Compound  Space group  Case  Method  Remark  Result
Rb4CePu3S8  R-3m  -  r2SCAN+rVV10  -  electron effective mass 24.00 mₑ
W$_{2}$Mo  Cmcm  isolated Cu impurity  r2SCAN meta-GGA  -  solution energy of Cu 1.28 eV; E$_{sol}$(Cu) at the solubility limit 1.28 eV; Cu impurity relaxation volume Ω$_{rel}$ -3.1 Å3; excess of the dissolution enthalpy at saturation over its element-referenced value 0.00 eV
Al$_{6}$P$_{4}$SbAs  C222  -  GGA-PBEsol  -  bulk modulus 77 GPa
GdSH  P6$_{3}$/mmc  -  r2SCAN meta-GGA  -  minimum optical phonon frequency ω$_{min}$ at the Γ point (imaginary modes negative) 94.27 cm-1
Y$_{2}$Rh$_{3}$PtSi$_{4}$  P$\bar{4}$m2  -  r2SCAN meta-GGA  -  ratio of absorption cross-section to particle volume for a small sphere suspended in water at wavelengths of 400 to 700 nm 22 μm²/μm³; ratio of absorption cross-section to particle volume for a small sphere suspended in water at wavelengths of 700 to 1350 nm 6.4 μm²/μm³
LaScSe$_{3}$  Pnma  600 K  r2SCAN+rVV10  -  cubic anharmonicity of the forces at classical thermal amplitudes as a percentage of the harmonic term 24; percentage contribution of four-phonon processes to the scattering of heat-carrying phonons 15; off-diagonal contribution to lattice thermal conductivity in percent 30
IrPTe  P2$_{1}$/c  300 K  r2SCAN meta-GGA  -  a-axis lattice thermal conductivity of a single 100 nm grain 15 W/m·K; grain-interior phonon thermal conductivity parallel to b at 100 nm grain size 15 W/m·K; lattice contribution to the thermal conductivity along c within one grain of size 100 nm 17 W/m·K
Ca$_{3}$Tm$_{2}$UN$_{6}$  C2/m  -  r2SCAN meta-GGA  -  effective mass of electrons along the ab-plane normal 3.3 mₑ; electron effective mass m$_{e}$* along the b direction 3.8 mₑ; electron m* (∥ a) 7.8 mₑ
Li$_{2}$PdF$_{6}$  P4$_{2}$/mnm  p-type conduction  r2SCAN + SOC  The holes are so heavy that they may hop rather than move in bands, which the calculation assumes  Seebeck coefficient (1e+18 cm⁻³ doping, 600 K) 834 uV/K; Seebeck coefficient (1e+19 cm⁻³ doping, 600 K) 636 uV/K; Seebeck coefficient (1e+20 cm⁻³ doping, 600 K) 437 uV/K; Seebeck coefficient (1e+21 cm⁻³ doping, 600 K) 237 uV/K
MgIr4B4  P42/n  -  r2SCAN meta-GGA  -  volume per atom 12.6 Å³/atom
2H-molybdenum(IV) sulfide  -  fluorine incorporated on the sulfur sublattice  DD-RSH-CAM  -  full width at half maximum of the emission band at 300 K for electron capture at charge +1 0.33 eV
La$_{3}$Ga  P2$_{1}$/m  -  r2SCAN meta-GGA  -  unscreened plasma energy of the conduction electrons 3.11 eV; lowest unscreened intraband plasma energy over electric-field directions 2.57 eV; lowest volume plasmon energy E$_{p}$ 9.82 eV; negative of the ratio of the real to the imaginary part of the permittivity at 633 nm 0.37; solar absorptance of an opaque sample 33 %; VLT (10 nm film) 18 %